According to LDA, molybdenum at the aluminum position (MoAl) in chalcopyrite silver aluminum ditelluride (1 out of 8) has a net μ_spin per cell of 1 μB and a largest atomic spin magnetic moment of 0.914 μB.
At the r2SCAN level, pyrochlore praseodymium stannate shows a vibrational Helmholtz energy A_vib at 50 K of 62 meV per atom, a vibrational Helmholtz energy A_vib at 100 K of 60 meV per atom, a vibrational Helmholtz energy A_vib at 200 K of 50 meV per atom, a vibrational Helmholtz energy A_vib at 298 K of 33 meV per atom, a vibrational Helmholtz energy A_vib at 600 K of -58 meV per atom and a vibrational Helmholtz energy A_vib at 1000 K of -234 meV per atom.